First-principles data

cubic Laves phase CePt2; SCAN; lattice constant a 7.678 Å [lab value: a = 7.73 Å (MgCu2 type (C15), X-ray diffraction)]
PbZnSSe in R3m, at 1 GPa; r²SCAN+rVV10; lattice constant a 3.927 Å; lattice constant c 71.64 Å; density 5.991 g/cm³; mean distance to the nearest neighbour 2.522 Å; shortest distance from Se to its first shell of neighbours 2.398 Å; longest distance from Se to its first shell of neighbours 2.802 Å
rocksalt silver monochloride in Fm-3m, Te dopant on a Cl site (TeCl), x_Te = 3.7%; PBEsol; lattice constant a 5.464 Å; mean distance from the doped site to its 6 nearest neighbours 2.763 Å; change in volume per atom 0.912 %
CdCl2-type nickelous iodide; LAK; lattice constant a 4.048 Å; lattice constant c 20.628 Å [lab value: a = 3.892 Å (CdCl2 type)]
filled skutterudite CeOs4P12; r²SCANh; lattice constant a 8.068 Å [lab value: a = 8.063 Å (filled skutterudite, LaFe4P12 type)]
Zr2Nb2Ge3 in C2/m, (001) plane strained biaxially by +0.75%; r²SCAN; lattice constant a 10.74 Å; lattice constant b 3.706 Å; lattice constant c 7.135 Å; density 7.449 g/cm³; mean distance to the nearest neighbour 2.699 Å; shortest distance from Ge to its first shell of neighbours 2.650 Å
Hf2TaSi2 in P4/mbm; r²SCAN; lattice constant a 6.798 Å; lattice constant c 3.693 Å; density 11.56 g/cm³; mean distance to the nearest neighbour 2.568 Å
LuTaSe4 in P2/c, under uniaxial strain of -1% in the [010] direction; HSE06; lattice constant a 6.489 Å; lattice constant b 6.873 Å; lattice constant c 6.752 Å; density 7.622 g/cm³; mean distance to the nearest neighbour 2.561 Å; shortest distance from Lu to its first shell of neighbours 2.846 Å
TiPtS3Se in P3m1, (0001) plane strained biaxially by -1.6%; r²SCAN+D3(BJ); lattice constant a 3.467 Å; lattice constant c 11.28 Å; density 5.915 g/cm³; mean distance to the nearest neighbour 2.419 Å; shortest distance from Pt to its first shell of neighbours 2.379 Å; longest distance from Pt to its first shell of neighbours 2.463 Å
elemental silicon-III, at 1.5 GPa; r²SCAN; lattice constant a 6.609 Å; density 2.585 g/cm³; mean distance to the nearest neighbour 2.313 Å; shortest distance from Si to its first shell of neighbours 2.313 Å; longest distance from Si to its first shell of neighbours 2.379 Å; change in volume -1.548 % [lab value: Si (Si-III (BC8), Ia-3): a = 6.636 Å (metastable, recovered to ambient pressure); Si (Si-III (gamma), cubic, Ia-3): density = 2.559 g/cm³ (metastable, after pressure release)]
La4Cu6MnS10 in P-1; rVV10; lattice constant a 6.650 Å; lattice constant b 7.375 Å; lattice constant c 8.912 Å; cell angle α 83.46 degrees; cell angle β 74.46 degrees; cell angle γ 89.75 degrees
Hf2GeN4 in I-42d, under uniaxial strain of +1.2% in the [001] direction; r²SCAN; lattice constant a 7.318 Å; lattice constant c 6.701 Å; density 8.988 g/cm³; mean distance to the nearest neighbour 1.917 Å; shortest distance from N to its first shell of neighbours 1.856 Å; longest distance from N to its first shell of neighbours 2.172 Å